r²SCAN gives triclinic CuCoBr2I2 (P1, #1) a unit-cell volume (6 atoms) of 195.4 Å³.
GGA-PBEsol gives rhombohedral AgSn2Sb (R-3m, #166) a unit-cell volume (hexagonal axes, 12 atoms) of 304.6 Å³ and a volume per atom of 25.38 Å³.
r²SCAN+rVV10 predicts that triclinic In7SnCAs7S32 (P1, #1) has a unit-cell volume of 1191 Å³ and a number of atoms in the cell of 48.
GGA-PBEsol gives HfZrO4 (P21/c) a unit-cell volume (12 atoms) of 151.1 Å³.
HSE predicts that orthorhombic Cs4Au2SbP (Amm2, #38) has a unit-cell volume of 633.2 Å³ and a number of formula units Z of 2.
MACE-MPA-0+D3(BJ) (machine-learned potential) gives monoclinic ordered Sr0.5Ca1.5CdO3 (C2, #5) a unit-cell volume (24 atoms) of 337.4 Å³.
SevenNet-0 (machine-learned potential) gives LaRu2Ge2 (I4/mmm) a unit-cell volume of 191.5 Å³ and a number of atoms in the cell of 10.
r²SCAN gives tetragonal TbZnSn2 (P4/nmm, #129) a unit-cell volume of 186.3 Å³ and a number of atoms in the cell of 8.
rVV10 predicts that Ta4WSe10 (R3m) has a unit-cell volume (hexagonal axes) of 1013 Å³ and a number of atoms in the cell of 45.
r²SCAN predicts that rhombohedral AgInSe2 (R-3m, #166) has a unit-cell volume (hexagonal axes, 12 atoms) of 270.7 Å³.
GGA-PBEsol gives cubic Sc2AuSn (F-43m, #216) a unit-cell volume of 326.9 Å³ and a number of atoms in the cell of 16.
r²SCAN gives V2SiO4 (Fddd) a unit-cell volume of 598.1 Å³ and a number of formula units Z of 8.